DFT results

Task: estimate the r²SCAN result for Ti2Na5S6 (space group C2/c).
Answer: mean atoms-in-molecules (AIM) basin volume for Na 10.4 Å3, mean atoms-in-molecules (AIM) basin volume for Ti 10.7 Å3 and mean atoms-in-molecules (AIM) basin volume for S 40.2 Å3

Q: What does r²SCAN give for BaSrAuIn (space group Amm2)?
A: The volume-normalised absorption cross-section of a small spherical particle in water over 400–700 nm is 36 μm²/μm³ and the volume-normalised absorption cross-section of a small spherical particle in water over 700–1350 nm is 8.8 μm²/μm³.

Task: estimate the r2SCAN+U result for Ag5Cu3HP4O16 (space group C2/c).
Answer: energy above hull (E_hull) 7 meV/atom and mass density 5.35 g/cm3

Q: What does HSE06 + SOC give for conduction-band electrons in CdTlCl3 (space group Pnma)?
A: The thermopower S with 1e+18 carriers/cm³ at 300 K is -539 μV K⁻¹, the thermopower S with 1e+19 carriers/cm³ at 300 K is -340 μV K⁻¹, the thermopower S with 1e+20 carriers/cm³ at 300 K is -143 μV K⁻¹ and the thermopower S with 1e+21 carriers/cm³ at 300 K is -23 μV K⁻¹.

Q: What does PBEsol give for LuInTa2O8 (space group Cm)?
A: The heat of formation is -2.80 eV per atom.

Task: estimate the r²SCAN result for Zn2Rh3Zr3 (space group P63/mcm).
Answer: reflectance at a wavelength of 450 nm 59 %, reflectance at a wavelength of 550 nm 57 %, reflectance at a wavelength of 633 nm 58 % and reflectance at a wavelength of 650 nm 58 %

Task: estimate the r2SCAN+U result for KFeB4O6F3 (space group P21/c).
Answer: heat of formation -2.73 eV per atom

Task: estimate the r²SCAN result for NiHf2N2 (space group I4/mmm).
Answer: shear modulus G 152 GPa, Young's modulus 382 GPa, Poisson's ratio ν 0.25, mass density 12.6 g/cm3, bulk modulus of elasticity 258 GPa and elastic anisotropy (universal index) 0.25

Q: What does r²SCAN give for L12 LaTl3 (space group Pm-3m)?
A: The distance between the nearest lanthanum and thallium atoms is 3.44 Å.

Q: What does PBEsol give for GaInTa4 (space group C2/m) (+2% biaxial strain in the (001) plane, other dimensions held)?
A: The near-Fermi-level density of states (DOS, window half-width ≈ 0.2 eV) is 0.860 states/eV per atom, the ΔE vs. the undeformed cell is 15.41 meV/atom and the avg. in-plane stress (+ = tension) is 6.708 GPa.

Task: estimate the r2SCAN+rVV10 result for BaSb2F8 (space group C2/m).
Answer: energy above hull (E_hull) 43 meV/atom, cohesive energy 4.33 eV per atom, mass density 5.22 g/cm3 and spin-orbit-corrected formation energy per atom -2.968 eV per atom

Task: estimate the r2SCAN+rVV10 result for CdCuRbS2 (space group Cmme).
Answer: magnitude of the Cu quadrupole coupling constant 60.0 MHz, Cu NQR frequency ν_NQR (highest line) 30.5 MHz, cadmium electric field gradient (Vzz) 3.40 ×10²¹ V/m², EFG asymmetry parameter η at the Cd site 0.20, sulfur electric field gradient (Vzz) 2.28 ×10²¹ V/m² and EFG asymmetry parameter η at the S site 0.31

Task: estimate the r2SCAN+rVV10 result for InZnAgSe3 (space group C2221).
Answer: minimum directional electron effective mass 0.09 mₑ, m*e along the heaviest axis 0.10 mₑ, vertical energy gap from the conduction band edge to the next band up 2.17 eV, smallest vertical gap to the next band up among states near the conduction band edge 2.06 eV, energy separation between the CBM and the opposite-spin conduction band edge 0.00 eV and smallest principal effective mass of holes 0.55 mₑ

Task: estimate the r²SCAN result for Sr6Pt(CN2)2N3 (space group P21212).
Answer: energy above hull (E_hull) 0.0 meV/atom, cohesive energy 4.96 eV per atom, mass density 4.98 g/cm3 and spin-orbit-corrected formation energy per atom -0.879 eV per atom

Q: What does r2SCAN+rVV10 give for B1 KCl?
A: The energy separation between the two highest valence bands is 0.00 eV.

Task: estimate the r2SCAN+rVV10 result for a-Si35.1La2.2O40.7N21.9 (remark: a learned potential made the glass; this method failed its lab check; its conductivities tend to be low).
Answer: thermal conductivity at 100 K from Allen-Feldman theory 0.412 W/(m K), thermal conductivity at 150 K from Allen-Feldman theory 0.617 W/(m K), thermal conductivity at 200 K from Allen-Feldman theory 0.769 W/(m K), thermal conductivity at 250 K from Allen-Feldman theory 0.882 W/(m K), thermal conductivity at 400 K from Allen-Feldman theory 1.09 W/(m K) and thermal conductivity at 500 K from Allen-Feldman theory 1.16 W/(m K)